First-principles data

A Se-for-P substitution in GeAs2-type silicon diphosphide (Wyckoff position 4h (0.04, 0.88, 0.5), at the chemical potential limit most favourable to the defect) was studied in r²SCAN+rVV10 with HSE06 band edges, where its formation energy with Fermi level in mid gap equals 0.86 eV. Y₂Ru₁₂Si₇ (space group P6̄) was studied in DFT-r2SCAN, where its mean Bader charge (Y) equals 1.78 e, its mean Bader charge (Ru) equals -0.63 e and its mean Bader charge (Si) equals 0.57 e. Within DFT-HSE06, trivanadium tetrasulfide (space group P6₃/m) is found to have a calculated least direct gap of 1.15 eV. Within r²SCAN shifted to the HSE06 gap, Ag₂SiS₃ (space group Cmc2₁) is found to have a calculated onset above band gap of 0.49 eV, an onset of direct absorption at 10 per μm of 3.42 eV, a direct absorption at 589 nm of 0.00 per μm and an efficiency of an ideal solar cell 0.5 μm thick by direct absorption of 5.0 %. Mn₂OsSi (space group Pmmm) (keeping the Mn₂FeSi lattice) was studied in DFT-PBEsol (remark: without LO-TO splitting), where its top optical phonon equals 479 cm⁻¹. Within DFT-r2SCAN, MgZn₂As₂ (space group P3̄m1) (temperature: 300) is found to have a lattice thermal conductivity along c at 300 K by the Boltzmann equation in r2SCAN of 1.79 W/(m K). In₃Te (space group R3̄m) was studied in r²SCAN+rVV10, where its volume equals 28.8 Å³ per atom. A Fe-for-Sc substitution in SrCuScS₃ (space group Cmcm) was studied in DFT-HSE06, where its transition level above valence band (0/-1) equals 0.38 eV and its transition level below conduction band (0/-1) equals 1.50 eV. A Dy-for-Ag substitution in BaAgTeF (space group P4/nmm) was studied in r²SCAN+rVV10 with HSE06 band edges, where its zero phonon line (hole capture at charge +1) equals 1.62 eV, its relaxation energy (hole capture at charge +1) equals 0.55 eV, its mean phonon energy (hole capture at charge +1) equals 12 meV, its lower bound on the Huang Rhys factor (hole capture at charge +1) equals 45.6, its classical barrier to nonradiative capture (hole capture at charge +1) equals 0.51 eV and its emission peak if radiative (hole capture at charge +1) equals 1.06 eV. Within DFT-r2SCAN, stannite CZGeSe (under +3.6% shear between [001] and [100]) is found to have a mean distance to the nearest neighbour of 2.399 Å, a shortest distance from Se to its first shell of neighbours of 2.387 Å and a longest distance from Se to its first shell of neighbours of 2.486 Å. BaSiSe3 (space group C2/m) was studied in DFT-PBEsol, where its lowest optical phonon at the zone centre (negative if imaginary) equals 33.80 cm⁻¹, its mean electronic relative permittivity equals 6.501 and its long-wavelength refractive index (mean over directions) equals 2.550. When Fe3O4 (Fd-3m) is measured, the ordered moment is 3.82 μB (single crystal, for Fe, 298 K, A (tetrahedral) site, 1.2% Ti, room temperature uncertain). magnetite (triiron tetraoxide) was studied in DFT-r2SCAN, where its density of states within about 0.4 eV of the Fermi level equals 0.522 states/eV per atom, its spin polarisation near the Fermi level equals -66.04 % and its largest spin moment on one atom equals 3.822 μB. Na₃MnCl₆ (space group P2₁/c) was studied in r²SCAN+U, where its site moments (Mn) equals 3.80 μB. MgZr3Co4 (space group R-3m) was studied in DFT-r2SCAN (remark: metallic, and in good metals electrons carry most of the heat), where its bulk over shear modulus equals 1.76, its longitudinal sound speed equals 5.65 km/s, its transverse sound speed equals 3.21 km/s, its mean sound speed equals 3.57 km/s, its Debye temperature equals 425 K and its minimum lattice thermal conductivity equals 1.1 W/(m K). RbIF₄ (space group C2/c) was studied in DFT-r2SCAN, where its mean Bader basin volume (Rb) equals 26.4 Å³, its mean Bader basin volume (I) equals 24.6 Å³ and its mean Bader basin volume (F) equals 17.0 Å³. CrNi₂Ir (space group P4/mmm) was studied in DFT-r2SCAN, where its states at Fermi level with spin-orbit coupling equals 0.99 per eV per atom and its cohesive energy with spin-orbit coupling equals 4.83 eV/atom. CrI3 (space group C2/m) (at 600 K) was studied in r²SCAN+U+rVV10, where its lattice thermal conductivity (a) equals 1.6 W/(m K), its lattice thermal conductivity (b) equals 1.5 W/(m K) and its lattice thermal conductivity (c) equals 0.47 W/(m K). C7H7BrN2O (space group P-1) was studied in HSE06+D3(BJ) (remark: doubtful: it includes the strain energy of another functional's geometry), where its energy of formation equals -0.24 eV per atom. A Co-for-In substitution in Ag₂InBS₄ (space group I4̄) (growth conditions giving the lowest defect formation energy) was studied in r²SCAN with HSE06 band edges, where its formation energy with Fermi level at valence band top (charge +2) equals 0.82 eV, its formation energy with Fermi level at valence band top (charge 0) equals 0.46 eV, its formation energy with Fermi level at valence band top (charge -1) equals 1.29 eV and its formation energy with Fermi level at valence band top (charge -2) equals 3.94 eV. Within DFT-r2SCAN, Ti₄Ge₂CO (space group P3̄m1) is found to have a field gradient Vzz (O) of -0.80 ×10²¹ V/m², a field gradient's asymmetry (O) of 0.00, a quadrupole coupling size (O) of 0.497 MHz and a highest NQR line (O) of 0.149 MHz. NbIBrCl₂ (space group Immm) was studied in r²SCAN+rVV10 shifted to the HSE06 gap, where its calculated onset above band gap equals 0.04 eV, its onset of direct absorption at 10 per μm equals 2.60 eV, its direct absorption at 589 nm equals 1.2 per μm and its efficiency of an ideal solar cell 0.5 μm thick by direct absorption equals 19.7 %. Within DFT-r2SCAN, AgAsS₂O₈ (space group R3̄) is found to have a hole mass (in the ab plane) of 2.4 m_e and a hole mass (along c) of 5.1 m_e. Au7Al3 (space group C2/m) was studied in PET-OMat-S (machine-learned potential), where its bulk modulus equals 85 GPa. H at an interstitial site in β-diboron trioxide (space group Cmc2₁) (growth conditions giving the lowest defect formation energy) was studied in r²SCAN with HSE06 band edges, where its formation energy with Fermi level at valence band top (charge +1) equals -2.48 eV and its formation energy with Fermi level at valence band top (charge -1) equals 8.12 eV.